DFT results

Within r2SCANh, Li2B4O7 in I41cd is found to have a compression modulus of 42 GPa.